* TaB₂F₈ (C2/m, #12): r2SCAN+D3(BJ) mean distance from the Ta site to its 6 nearest neighbours 2.202 Å